Calculated properties

MoNi (P21/m) was studied in DFT-r2SCAN, where its single-crystal elastic constant C11 equals 454 GPa, its single-crystal elastic constant C12 equals 156 GPa, its single-crystal elastic constant C13 equals 177 GPa, its single-crystal elastic constant C22 equals 444 GPa, its single-crystal elastic constant C23 equals 181 GPa and its single-crystal elastic constant C33 equals 398 GPa.

Within r2SCAN+rVV10, AsOF3 (P1, triclinic) is found to have a single-crystal elastic constant C44 of 6.3 GPa, a single-crystal elastic constant C55 of 22.3 GPa, a single-crystal elastic constant C66 of 8.0 GPa, a single-crystal elastic constant C14 of 2.8 GPa, a single-crystal elastic constant C15 of 7.8 GPa and a single-crystal elastic constant C16 of 2.6 GPa.

Within r2SCAN+U, LaVP2O8 (C2, monoclinic) is found to have a single-crystal elastic constant C46 of -10.1 GPa.

AgYGe (P-62m, hexagonal) was studied in DFT-r2SCAN, where its single-crystal elastic constant C11 equals 157 GPa, its single-crystal elastic constant C12 equals 49.8 GPa, its single-crystal elastic constant C13 equals 60.6 GPa, its single-crystal elastic constant C33 equals 161 GPa and its single-crystal elastic constant C44 equals 65.3 GPa.

Within r2SCAN+rVV10, C5H5CoN5O3 (P-1) is found to have a single-crystal elastic constant C11 of 117 GPa, a single-crystal elastic constant C12 of 26.6 GPa, a single-crystal elastic constant C13 of 16.8 GPa, a single-crystal elastic constant C22 of 63.8 GPa, a single-crystal elastic constant C23 of 17.8 GPa and a single-crystal elastic constant C33 of 36.5 GPa.

Within DFT-r2SCAN, Nb3O7F (Cm, monoclinic) is found to have a single-crystal elastic constant C46 of -0.9 GPa.

Rh4YCa (F-43m, cubic) was studied in DFT-r2SCAN, where its single-crystal elastic constant C11 equals 216 GPa, its single-crystal elastic constant C12 equals 121 GPa and its single-crystal elastic constant C44 equals 73.8 GPa.

Within DFT-r2SCAN, Ga3CoDy8 (P6_3mc, hexagonal) is found to have a single-crystal elastic constant C11 of 101 GPa, a single-crystal elastic constant C12 of 49.2 GPa, a single-crystal elastic constant C13 of 40.9 GPa, a single-crystal elastic constant C33 of 72.9 GPa and a single-crystal elastic constant C44 of 45.6 GPa.

Within DFT-r2SCAN, V2Ir3Pt3 (Pm) is found to have a single-crystal elastic constant C44 of 112 GPa, a single-crystal elastic constant C55 of 153 GPa, a single-crystal elastic constant C66 of 105 GPa, a single-crystal elastic constant C15 of 2.9 GPa, a single-crystal elastic constant C25 of -0.8 GPa and a single-crystal elastic constant C35 of 2.1 GPa.

Within DFT-r2SCAN, Au2Pd3Cr (Cmmm, orthorhombic) is found to have a single-crystal elastic constant C11 of 203 GPa, a single-crystal elastic constant C12 of 129 GPa, a single-crystal elastic constant C13 of 156 GPa, a single-crystal elastic constant C22 of 204 GPa, a single-crystal elastic constant C23 of 144 GPa and a single-crystal elastic constant C33 of 193 GPa.

SnZn2Sr5 (I4/mcm, tetragonal) was studied in DFT-r2SCAN, where its single-crystal elastic constant C11 equals 39.8 GPa, its single-crystal elastic constant C12 equals 16.5 GPa, its single-crystal elastic constant C13 equals 21.3 GPa, its single-crystal elastic constant C33 equals 31.5 GPa, its single-crystal elastic constant C44 equals 19.9 GPa and its single-crystal elastic constant C66 equals 12.2 GPa.

Within DFT-r2SCAN, Rh6WMg5 (Immm, orthorhombic) is found to have a single-crystal elastic constant C11 of 262 GPa, a single-crystal elastic constant C12 of 99.7 GPa, a single-crystal elastic constant C13 of 82.1 GPa, a single-crystal elastic constant C22 of 221 GPa, a single-crystal elastic constant C23 of 102 GPa and a single-crystal elastic constant C33 of 257 GPa.

RhBa6O2 (C2/m, monoclinic) was studied in r2SCAN+rVV10, where its single-crystal elastic constant C44 equals 6.9 GPa, its single-crystal elastic constant C55 equals 8.8 GPa, its single-crystal elastic constant C66 equals 3.2 GPa, its single-crystal elastic constant C15 equals 3.0 GPa, its single-crystal elastic constant C25 equals 1.8 GPa and its single-crystal elastic constant C35 equals 9.7 GPa.

C16H12AgClN2O4S (P-1, triclinic) was studied in r2SCAN+rVV10, where its single-crystal elastic constant C24 equals -0.8 GPa, its single-crystal elastic constant C25 equals 1.2 GPa, its single-crystal elastic constant C26 equals -0.4 GPa, its single-crystal elastic constant C34 equals -0.8 GPa, its single-crystal elastic constant C35 equals 1.1 GPa and its single-crystal elastic constant C36 equals 0.5 GPa.

Within r2SCAN+rVV10, La3PS2 (Immm, orthorhombic) is found to have a single-crystal elastic constant C44 of 29.8 GPa, a single-crystal elastic constant C55 of 86.3 GPa and a single-crystal elastic constant C66 of 30.7 GPa.

MnCo3B4 (Pm) was studied in DFT-r2SCAN, where its single-crystal elastic constant C11 equals 470 GPa, its single-crystal elastic constant C12 equals 176 GPa, its single-crystal elastic constant C13 equals 176 GPa, its single-crystal elastic constant C22 equals 482 GPa, its single-crystal elastic constant C23 equals 228 GPa and its single-crystal elastic constant C33 equals 338 GPa.

Ag2PSe3 (P212121) was studied in DFT-r2SCAN, where its single-crystal elastic constant C44 equals 15.0 GPa, its single-crystal elastic constant C55 equals 10.3 GPa and its single-crystal elastic constant C66 equals 12.8 GPa.

VMn2Te4 (C2/m, monoclinic) was studied in DFT-r2SCAN, where its single-crystal elastic constant C44 equals 22.1 GPa, its single-crystal elastic constant C55 equals 24.8 GPa, its single-crystal elastic constant C66 equals 30.1 GPa, its single-crystal elastic constant C15 equals -4.6 GPa, its single-crystal elastic constant C25 equals 3.8 GPa and its single-crystal elastic constant C35 equals 2.2 GPa.

Within DFT-r2SCAN, Mg5Al7O16 (P2/m) is found to have a single-crystal elastic constant C46 of 1.9 GPa.

C16H10Br2F4N6O2 (P-1, triclinic) was studied in r2SCAN+rVV10, where its single-crystal elastic constant C44 equals 4.2 GPa, its single-crystal elastic constant C55 equals 14.2 GPa, its single-crystal elastic constant C66 equals 5.3 GPa, its single-crystal elastic constant C14 equals 2.7 GPa, its single-crystal elastic constant C15 equals -9.3 GPa and its single-crystal elastic constant C16 equals -0.8 GPa.

FeTa3P6O24 (R3, rhombohedral) was studied in r2SCAN+U and HSE06, where its single-crystal elastic constant C15 equals -1.5 GPa.

Within r2SCAN+rVV10, AgLaCa2Te4 (P2/m, monoclinic) is found to have a single-crystal elastic constant C11 of 69.4 GPa, a single-crystal elastic constant C12 of 27.8 GPa, a single-crystal elastic constant C13 of 36.8 GPa, a single-crystal elastic constant C22 of 77.2 GPa, a single-crystal elastic constant C23 of 32.5 GPa and a single-crystal elastic constant C33 of 69.8 GPa.

Within r2SCAN+rVV10, Pd2BaSb (Pmmn, orthorhombic) is found to have a single-crystal elastic constant C11 of 131 GPa, a single-crystal elastic constant C12 of 28.2 GPa, a single-crystal elastic constant C13 of 40.2 GPa, a single-crystal elastic constant C22 of 81.4 GPa, a single-crystal elastic constant C23 of 42.1 GPa and a single-crystal elastic constant C33 of 85.5 GPa.

YP5O14 (C2/c, monoclinic) was studied in DFT-r2SCAN, where its single-crystal elastic constant C44 equals 38.1 GPa, its single-crystal elastic constant C55 equals 43.4 GPa, its single-crystal elastic constant C66 equals 44.2 GPa, its single-crystal elastic constant C15 equals 18.0 GPa, its single-crystal elastic constant C25 equals -3.1 GPa and its single-crystal elastic constant C35 equals 14.4 GPa.

Ti2Zn2SrO7 (Imm2, orthorhombic) was studied in DFT-r2SCAN, where its single-crystal elastic constant C11 equals 194 GPa, its single-crystal elastic constant C12 equals 140 GPa, its single-crystal elastic constant C13 equals 83.3 GPa, its single-crystal elastic constant C22 equals 174 GPa, its single-crystal elastic constant C23 equals 97.6 GPa and its single-crystal elastic constant C33 equals 116 GPa.

VCu2Ba2F12 (P-1, triclinic) was studied in r2SCAN+U, where its single-crystal elastic constant C44 equals 30.6 GPa, its single-crystal elastic constant C55 equals 32.8 GPa, its single-crystal elastic constant C66 equals 23.6 GPa, its single-crystal elastic constant C14 equals -0.7 GPa, its single-crystal elastic constant C15 equals 11.6 GPa and its single-crystal elastic constant C16 equals -4.0 GPa.

CoTi2O10P2 (P2_1/c, monoclinic) was studied in r2SCAN+U, where its single-crystal elastic constant C11 equals 243 GPa, its single-crystal elastic constant C12 equals 72.5 GPa, its single-crystal elastic constant C13 equals 90.5 GPa, its single-crystal elastic constant C22 equals 125 GPa, its single-crystal elastic constant C23 equals 75.6 GPa and its single-crystal elastic constant C33 equals 172 GPa.

VIr3Al2 (P4/mmm) was studied in DFT-r2SCAN, where its single-crystal elastic constant C11 equals 483 GPa, its single-crystal elastic constant C12 equals 101 GPa, its single-crystal elastic constant C13 equals 193 GPa, its single-crystal elastic constant C33 equals 369 GPa, its single-crystal elastic constant C44 equals 158 GPa and its single-crystal elastic constant C66 equals 130 GPa.

Within DFT-r2SCAN, Hf (P6_3/mmc, hexagonal) is found to have a single-crystal elastic constant C11 of 184 GPa, a single-crystal elastic constant C12 of 79.4 GPa, a single-crystal elastic constant C13 of 56.1 GPa, a single-crystal elastic constant C33 of 200 GPa and a single-crystal elastic constant C44 of 49.6 GPa.

Within DFT-r2SCAN, GaMn4V5 (P4/mmm, tetragonal) is found to have a single-crystal elastic constant C11 of 170 GPa, a single-crystal elastic constant C12 of 38.7 GPa, a single-crystal elastic constant C13 of 72.3 GPa, a single-crystal elastic constant C33 of 156 GPa, a single-crystal elastic constant C44 of 89.2 GPa and a single-crystal elastic constant C66 of 88.8 GPa.

Sn2RhNi (P-3m1, trigonal) was studied in DFT-r2SCAN, where its single-crystal elastic constant C11 equals 172 GPa, its single-crystal elastic constant C12 equals 121 GPa, its single-crystal elastic constant C13 equals 97.7 GPa, its single-crystal elastic constant C33 equals 231 GPa, its single-crystal elastic constant C44 equals 86.9 GPa and its single-crystal elastic constant C14 equals 2.0 GPa.

Within r2SCAN+rVV10, Cr4GeTe8 (F-43m, cubic) is found to have a single-crystal elastic constant C11 of 59.4 GPa, a single-crystal elastic constant C12 of 32.2 GPa and a single-crystal elastic constant C44 of 18.5 GPa.